Computed values

## KCuF3 (P4/mbm)
r2SCAN shifted to the HSE06 gap results
ordinary refractive index at 589 nm: 1.71
n_c(589 nm): 1.66

## monoclinic Cs₃IrF₆ (C2/m, No. 12)
r2SCAN shifted to the HSE06 gap with spin–orbit coupling results
absorption threshold for vertical transitions at α = 1 μm⁻¹: 6.27 eV
computed onset–gap separation (E_onset − E_gap): 1.92 eV
absorption threshold for vertical transitions at α = 10 μm⁻¹: 8.78 eV
coefficient of direct absorption for 589 nm light: 0.00 per μm
limiting efficiency of a 0.5-micrometre-thick solar cell based on the direct absorption spectrum: 0.0 %